- ZnSnSbP (space group Cc), (10-1) surface: r²SCAN surface energy 0.55 J/m2
- HoScO3 (space group Pnma): r2SCAN shifted to the HSE06 gap refractive index at long wavelengths 1.99, electronic permittivity 3.96, refractive index at 589 nm 2.02, birefringence at long wavelengths 0.050, birefringence at 589 nm 0.053, Abbe number 46
- V<sub>5</sub>Ru<sub>2</sub>Rh intermetallic (space group I4/mmm, #139): r²SCAN permittivity at 633 nm (ε1) 0.76, permittivity at 633 nm (ε2) 39
- cubic Y<sub>2</sub>O<sub>3</sub> (space group Ia-3, #206), substitutional sodium on the yttrium site (Na<sub>Y</sub>), site 8a at 0 0 0: HSE zero phonon line (electron capture at charge -1) 4.53 eV, relaxation energy (electron capture at charge -1) 1.30 eV, mean phonon energy (electron capture at charge -1) 47 meV, lower bound on the Huang Rhys factor (electron capture at charge -1) 27.4, classical barrier to nonradiative capture (electron capture at charge -1) 2.01 eV, emission peak if radiative (electron capture at charge -1) 3.23 eV
- titanium tin sulfide Ti<sub>3</sub>Sn<sub>5</sub>S<sub>12</sub> (space group Pm, #6), Sn-119 Mossbauer data: r2SCAN+rVV10 mean isomer shift against CaSnO3 or SnO2 2.90 mm/s
- thallium cobalt niobium selenide TlCoNbSe<sub>3</sub> (space group P2<sub>1</sub>/m, #11): r²SCAN mean electron effective mass 0.83 m_e
- ScNbCN (space group R3m, #160): r²SCAN shear modulus 182 GPa, Young's modulus 441 GPa
- CaMg<sub>2</sub>Sb<sub>2</sub>(0001) [P-3m1]/La<sub>3</sub>TaO<sub>7</sub>(110) [Cmcm] heterojunction: r2SCAN+rVV10 with HSE06 band edges valence offset (film less substrate) 3.42 eV, conduction offset (film less substrate) -0.33 eV
- amorphous Si–C–H (10 at.% Si, 55 at.% C and 35 at.% H, mass density 2.283 g cm⁻³): r2SCAN+rVV10 (remark: a learned potential made the glass; the glass is under strong stress) pressure 10.5 GPa
- Ag<sub>2</sub>CoNiAl<sub>4</sub> intermetallic (space group P4mm, #99), on the lattice of Ru2CoNiAl4: PBEsol+DMFT largest lasting moment of a d shell in the paramagnet 0.316 μB, largest instantaneous moment of a d shell 1.315 μB, mass enhancement of the quasiparticles 1.392
- CoPd5 (space group P-62m): HSE (remark: doubtful: the run may have ended in a false, metastable or unconverged electronic or spin state) lowest optical phonon at the zone centre (negative if imaginary) -183.1 cm⁻¹
- CdSe(11-20) [P6<sub>3</sub>mc] with an Al(111) [Fm-3m] overlayer: r2SCAN+rVV10 with HSE06 band edges (remark: this method failed a lab check: a barrier's change between two metals on one substrate) electron barrier -0.10 eV, hole barrier 1.56 eV; vs lab value: Al on CdSe: Schottky barrier for electrons = 0.98 eV (evaporated film, capacitance measurements)
- Ti<sub>3</sub>AuAl<sub>2</sub> intermetallic (space group P4/mmm, #123): r²SCAN field gradient Vzz (Al) -2.52 ×10²¹ V/m², field gradient's asymmetry (Al) 0.00, quadrupole coupling size (Al) 8.92 MHz, highest NQR line (Al) 2.68 MHz
- amorphous Si<sub>0.76</sub>Mg<sub>0.24</sub>O<sub>1.76</sub>: r2SCAN+rVV10 (remark: a learned potential made the glass) electronic dielectric constant 2.28, static dielectric constant 4.77
- breyite (CaSiO<sub>3</sub>) (space group P-1, #2), hole carriers: HSE06 with spin–orbit coupling Seebeck coefficient at 600 K (doping 1e+18 per cm³) 746 μV/K, Seebeck coefficient at 600 K (doping 1e+19 per cm³) 548 μV/K, Seebeck coefficient at 600 K (doping 1e+20 per cm³) 348 μV/K, Seebeck coefficient at 600 K (doping 1e+21 per cm³) 142 μV/K
- BaCaMg<sub>4</sub>Bi<sub>4</sub> intermetallic (space group Cmmm, #65): HSEsol (remark: doubtful: the gap is so narrow that the bands may be crossed or inverted) computed band gap 0.13 eV